Mg3MnSe2Te2 (space group R3m) by PET-OMat-S+D3(BJ) (machine-learned potential) (remark: not the ground state) -> cell volume V (hexagonal axes, Z = 3) 689.5 Å³, volume per atom 28.73 Å³
LiTiPO (space group Pmma, orthorhombic) by DFT (PBEsol) -> cell volume V 114.8 Å³, number of atoms in the cell 8
Mg30Pt17Zn2 (space group P-4m2, tetragonal) by r2SCAN meta-GGA -> cell volume V 859.0 Å³, number of formula units Z 1
C3H9ISn (space group P21/m, monoclinic) by HSE06+D3(BJ) -> cell volume V 372.5 Å³, number of atoms in the cell 28
LaAg2Al2 (space group Fmmm, orthorhombic) by r2SCAN meta-GGA -> cell volume V 430.3 Å³, number of formula units Z 4, volume per atom 21.52 Å³
NiSi2 (space group I4/mmm) by GFN1-xTB (tight binding) (remark: doubtful: it relaxed to a cell whose proportions differ from the given one's by over 8%) -> cell volume V 91.64 Å³, number of atoms in the cell 6
TiSiO4 (space group Pmn21, orthorhombic) by rigid-ion Morse (force field) -> cell volume V (12 atoms) 112.5 Å³, volume per atom 9.374 Å³
Ba2InBiO6 (space group Fm-3m, cubic) by MS0 -> cell volume V (Z = 4) 614.8 Å³